Simulation summary

| compound | space group | theory | remark | resistivity from phonons at 300 K (in the basal plane) [μΩ cm] | resistivity from phonons at 300 K (along c) [μΩ cm] | electron-phonon coupling constant λ | electrons' mean free path at 300 K [nm] |
|---|---|---|---|---|---|---|---|
| TiNb5Sb2 | P-4m2 | PBEsol | doubtful | 133.3 | 106.9 | 0.849 | 1.493 |
| LaLu2NO2 | P-3m1, No. 164 | r2SCAN | - | 13.45 | 32.45 | 0.167 | 20.49 |